Computed values

| Crystal | Symmetry | Theory | Result |
|---|---|---|---|
| BaBi2O4 | C2/m, no. 12 | r2SCAN+D3(BJ)-ATM | unit-cell volume (28 atoms) 541.6 Å³; volume per atom 19.34 Å³ |
| As3Ga7O18 | P-1, no. 2 | r²SCAN | unit-cell volume 282.0 Å³; number of formula units Z 1 |